DFT results

InB5O8(OH)2 in C2, mobile electrons by r2SCAN + SOC → (S²σ/τ)_max at T = 300 K 3.7 ×10¹⁰ W/(m K² s), (S²σ/τ)_max at T = 600 K 6.5 ×10¹⁰ W/(m K² s), (S²σ/τ)_max at T = 900 K 6.7 ×10¹⁰ W/(m K² s)
Cu2Ga2Se3S in C2 by PET-OMat-S (machine-learned potential) → formation energy -0.50 eV atom⁻¹
SrRhSn4 in Cmcm by r2SCAN → theoretical E_g 0.00 eV
C12H10Br2 in C2/c by r2SCAN+rVV10 shifted to the HSE06 gap → long-wavelength refractive index 1.92, ε_inf 3.69, optical constant n at 589 nm 2.00, Δn(λ → ∞) 0.380, optical anisotropy Δn (589 nm) 0.447, Abbe number (ν_d) 14